CrGaAg$_{2}$F$_{8}$ [Cmmm, orthorhombic] / r2SCAN+U / field gradient Vzz (Ag) -6.18 ×10²¹ V/m² / field gradient's asymmetry (Ag) 0.10 / field gradient Vzz (Ga) -9.22 ×10²¹ V/m² / field gradient's asymmetry (Ga) 0.64 / quadrupole coupling size (Ga) 38.1 MHz / highest NQR line (Ga) 20.3 MHz
Ti2Pd3Au3 [R32] / r2SCAN / field gradient Vzz (Ti) 0.20 ×10²¹ V/m² / field gradient's asymmetry (Ti) 0.00 / quadrupole coupling size (Ti) 1.17 MHz / highest NQR line (Ti) 0.251 MHz / field gradient Vzz (Pd) -6.30 ×10²¹ V/m² / field gradient's asymmetry (Pd) 0.02
Mg2RuSi2 [C2/m] / r2SCAN / field gradient Vzz (Ru) -4.22 ×10²¹ V/m² / field gradient's asymmetry (Ru) 0.91 / quadrupole coupling size (Ru) 46.9 MHz / highest NQR line (Ru) 12.6 MHz
Al$_{2}$Ag$_{3}$Sc [P6$_{3}$/mmc, hexagonal] / r2SCAN / field gradient Vzz (Sc) -2.31 ×10²¹ V/m² / field gradient's asymmetry (Sc) 0.00 / quadrupole coupling size (Sc) 12.3 MHz / highest NQR line (Sc) 2.63 MHz / field gradient Vzz (Al) 2.30 ×10²¹ V/m² / field gradient's asymmetry (Al) 0.00
ThBaTl$_{2}$I$_{8}$ [P2/m, monoclinic] / r2SCAN+rVV10 / field gradient Vzz (Tl) 11.0 ×10²¹ V/m² / field gradient's asymmetry (Tl) 0.27 / field gradient Vzz (Ba) -7.53 ×10²¹ V/m² / field gradient's asymmetry (Ba) 0.86 / quadrupole coupling size (Ba) 43.0 MHz / highest NQR line (Ba) 24.0 MHz
AlInCa [Pnma, orthorhombic] / r2SCAN / field gradient Vzz (Ca) 0.51 ×10²¹ V/m² / field gradient's asymmetry (Ca) 0.38 / quadrupole coupling size (Ca) 0.503 MHz / highest NQR line (Ca) 0.106 MHz / field gradient Vzz (In) 3.79 ×10²¹ V/m² / field gradient's asymmetry (In) 0.34
CuCoLa$_{2}$N [P4/mmm, tetragonal] / r2SCAN / field gradient Vzz (La) -26.8 ×10²¹ V/m² / field gradient's asymmetry (La) 0.05 / quadrupole coupling size (La) 134 MHz / highest NQR line (La) 28.6 MHz / field gradient Vzz (Co) -7.56 ×10²¹ V/m² / field gradient's asymmetry (Co) 0.14
Y$_{6}$NSe$_{3}$S$_{2}$ [C2/m, monoclinic] / r2SCAN / field gradient Vzz (N) 0.18 ×10²¹ V/m² / field gradient's asymmetry (N) 0.68 / quadrupole coupling size (N) 0.089 MHz / highest NQR line (N) 0.082 MHz / field gradient Vzz (S) -0.99 ×10²¹ V/m² / field gradient's asymmetry (S) 0.01
In$_{2}$RuY [Cmcm, orthorhombic] / r2SCAN / field gradient Vzz (In) -9.12 ×10²¹ V/m² / field gradient's asymmetry (In) 0.71 / quadrupole coupling size (In) 170 MHz / highest NQR line (In) 27.2 MHz
GaZnZr$_{4}$N$_{2}$ [P$\bar{6}$m2, hexagonal] / r2SCAN / field gradient Vzz (Zn) -11.0 ×10²¹ V/m² / field gradient's asymmetry (Zn) 0.00 / quadrupole coupling size (Zn) 32.3 MHz / highest NQR line (Zn) 9.69 MHz / field gradient Vzz (Ga) -16.4 ×10²¹ V/m² / field gradient's asymmetry (Ga) 0.00
SrMnAsO6 [P312] / r2SCAN+U / field gradient Vzz (Sr) -7.58 ×10²¹ V/m² / field gradient's asymmetry (Sr) 0.00 / quadrupole coupling size (Sr) 55.9 MHz / highest NQR line (Sr) 9.32 MHz / field gradient Vzz (Mn) -1.47 ×10²¹ V/m² / field gradient's asymmetry (Mn) 0.00
PtBaSb$_{2}$ [Cmcm, orthorhombic] / r2SCAN+rVV10 / field gradient Vzz (Ba) -0.36 ×10²¹ V/m² / quadrupole coupling size (Ba) 2.04 MHz / highest NQR line (Ba) 1.09 MHz
AuKC$_{2}$ [P4/mmm, tetragonal] / r2SCAN / field gradient Vzz (K) 3.54 ×10²¹ V/m² / field gradient's asymmetry (K) 0.00 / quadrupole coupling size (K) 5.16 MHz / highest NQR line (K) 2.58 MHz / field gradient's asymmetry (C) 0.00
Pb$_{2}$CuP$_{2}$O$_{8}$ [C2/m, monoclinic] / r2SCAN+U / field gradient Vzz (Pb) -9.73 ×10²¹ V/m² / field gradient's asymmetry (Pb) 0.46 / field gradient Vzz (Cu) -8.49 ×10²¹ V/m² / field gradient's asymmetry (Cu) 0.05 / quadrupole coupling size (Cu) 45.1 MHz / highest NQR line (Cu) 22.6 MHz
NbTlB$_{2}$O$_{6}$ [Pna2$_{1}$, orthorhombic] / r2SCAN / field gradient Vzz (Tl) -8.03 ×10²¹ V/m² / field gradient's asymmetry (Tl) 0.93 / field gradient Vzz (Nb) 3.12 ×10²¹ V/m² / field gradient's asymmetry (Nb) 0.35 / quadrupole coupling size (Nb) 24.1 MHz / highest NQR line (Nb) 3.98 MHz
CeSrF$_{6}$ [Fm$\bar{3}$m, cubic] / r2SCAN / field gradient Vzz (Sr) 0.00 ×10²¹ V/m² / field gradient Vzz (Ce) 0.00 ×10²¹ V/m² / field gradient Vzz (F) 3.55 ×10²¹ V/m² / field gradient's asymmetry (F) 0.00
Rb$_{2}$PbSe$_{2}$O$_{8}$ [R$\bar{3}$m, rhombohedral] / r2SCAN / field gradient Vzz (Se) -1.73 ×10²¹ V/m² / field gradient's asymmetry (Se) 0.00
Fe2Ni [C2/m] / r2SCAN / field gradient Vzz (Ni) -2.71 ×10²¹ V/m² / field gradient's asymmetry (Ni) 0.29 / quadrupole coupling size (Ni) 10.6 MHz / highest NQR line (Ni) 5.38 MHz
Zn$_{8}$Pd$_{4}$Ca [I4/mmm, tetragonal] / r2SCAN / field gradient Vzz (Ca) 1.86 ×10²¹ V/m² / field gradient's asymmetry (Ca) 0.00 / quadrupole coupling size (Ca) 1.84 MHz / highest NQR line (Ca) 0.394 MHz / field gradient Vzz (Pd) -7.35 ×10²¹ V/m² / field gradient's asymmetry (Pd) 0.06
Ga$_{2}$Ca$_{3}$N$_{4}$ [C2/c, monoclinic] / r2SCAN / field gradient Vzz (Ga) 3.38 ×10²¹ V/m² / field gradient's asymmetry (Ga) 0.48 / quadrupole coupling size (Ga) 14.0 MHz / highest NQR line (Ga) 7.26 MHz
YCeLi$_{2}$Te$_{4}$ [P2/m, monoclinic] / r2SCAN+rVV10 / field gradient Vzz (Y) -0.42 ×10²¹ V/m² / field gradient's asymmetry (Y) 0.13
Ba2Sc3Sn4 [P21/c] / r2SCAN / field gradient Vzz (Ba) 8.03 ×10²¹ V/m² / field gradient's asymmetry (Ba) 0.37 / quadrupole coupling size (Ba) 45.8 MHz / highest NQR line (Ba) 23.4 MHz
Cu3(AsO4)2 [P-1] / r2SCAN / field gradient Vzz (As) -7.02 ×10²¹ V/m² / field gradient's asymmetry (As) 0.64 / quadrupole coupling size (As) 52.8 MHz / highest NQR line (As) 28.2 MHz
Hf$_{2}$KS$_{4}$ [P2/m, monoclinic] / r2SCAN+rVV10 / field gradient Vzz (K) -2.11 ×10²¹ V/m² / field gradient's asymmetry (K) 0.81 / quadrupole coupling size (K) 3.08 MHz / highest NQR line (K) 1.70 MHz